Simulation summary

| formula | space group | method | states at Fermi level with spin-orbit coupling [per eV per atom] |
|---|---|---|---|
| Ta6IrSn | Pm-3 | r²SCAN | 0.94 |